Calculated properties

With r2SCAN+rVV10, we obtain for a neutral Mo antisite on the Mg site in monoclinic MgMo4Al in C2/m (36-atom supercell, elemental reference states) (remark: doubtful: it includes the strain energy of another functional's geometry) a formation energy of -0.77 eV.